DFT results

| Compound | Space group | Functional | Remark | Enthalpy of mixing ΔH_mix from the F-43m end members ZrMnCoGe and ZrMnCoSi [meV per atom] |
|---|---|---|---|---|
| Zr3Mn3Co3Si2Ge | Imm2 | LDA | doubtful: it includes the strain energy of another functional's geometry | -0.416 |